HSE06 predicts that NbSr2N3 (C2/c, #15) has a magnetic moment per formula unit of 0.00 μB. r2SCAN predicts that GaMoLa (Pmma, #51) (remark: the magnetic order is undecided) has a magnetic moment per formula unit of 0.08 μB.